Calculated properties

| Formula | Symmetry | System | Method | Remark | E_surf [J m-2] |
|---|---|---|---|---|---|
| (111) Pt2PdSn surface | P4/mmm | terminated by Pt2PdSn over Pt2PdSn | r2SCAN meta-GGA | - | 1.41 |
| (221) MnBe3 surface | P4/mmm | - | r2SCAN meta-GGA | - | 2.62 |
| SnVO2 | R-3m | (0001) surface, ending in half a plane of Sn over O | r2SCAN meta-GGA | - | 0.38 |
| (100) Sc5As4S surface | I4/m | film thickness 8.5 Å | DFT (PBEsol) | - | 1.09 |
| (010) NbWPd2Si2 surface | P21/m | film thickness 3.7 Å | vdW-DF-cx | doubtful: it includes the strain energy of another functional's geometry | 2.42 |
| (111) cubic Ti2C surface | - | - | r2SCAN meta-GGA | - | 2.46 |
| (210) MgAl6As4Te4 surface | F-43m | - | r2SCAN meta-GGA | perhaps lowered by a distortion | 0.69 |
| V2W | P-3m1 | (10-10) surface, 11.0 Å film | HSEsol | doubtful: it includes the strain energy of another functional's geometry | 3.32 |
| (011) P2O3 surface | P21 | - | r2SCAN+rVV10 | perhaps lowered by a distortion | 1.09 |
| (110) CaYRh2 surface | P4/mmm | film thickness 4.8 Å | DFT (PBEsol) | - | 1.15 |
| Hf2PdP2 | P63/mmc | (11-20) surface, 7.8 Å film | rev-vdW-DF2 | doubtful: it includes the strain energy of another functional's geometry | 1.56 |
| (100) TlEuMo2O8 surface | P4/nnc | terminated by 2 O over 2 O and TlEuMo2 | r2SCAN meta-GGA | - | 0.40 |
| (110) ZnGaAlO4 surface | Imma | - | r2SCAN+rVV10 | may be polar | 2.26 |
| SrCaZnSbAs | Cmc21 | (010) surface, ending in Sr over As | r2SCAN+rVV10 | - | 0.97 |
| HfMo7 | C2/m | (011) surface | r2SCAN meta-GGA | - | 2.83 |
| (133) Nd3WCr2B12 surface | Cmmm | - | r2SCAN meta-GGA | - | 2.24 |